compound	symmetry	method	result
Ga2AlSb3	P3m1, #156	PW91	volume of the conventional unit cell (Z = 1) 179.3 Å³; volume per atom 29.89 Å³
Au4Si	I-42m	optB88-vdW	volume of the conventional unit cell (Z = 2) 185.5 Å³
CrCu2ScN	P4/mmm, #123	PET-OMat-S (machine-learned potential)	volume of the conventional unit cell (Z = 1) 63.28 Å³; volume per atom 12.66 Å³
Ta2AuZn	Cmm2, #35	optB88-vdW	volume of the conventional unit cell 137.2 Å³; number of formula units Z 2
Rb3LaSc2Se6	C2/m, #12	r2SCAN+rVV10	volume of the conventional unit cell (24 atoms) 703.7 Å³; volume per atom 29.32 Å³
Ca3Sc2O6	I4/mmm, #139	r²SCAN	volume of the conventional unit cell 303.9 Å³; number of formula units Z 2
CuBOSe	Cc, #9	GGA-PBEsol	volume of the conventional unit cell (Z = 4) 203.1 Å³; volume per atom 12.70 Å³
Zr2AsTe2	R-3m, #166	r2SCAN+D4	volume of the conventional unit cell (hexagonal axes) 397.5 Å³; number of formula units Z 3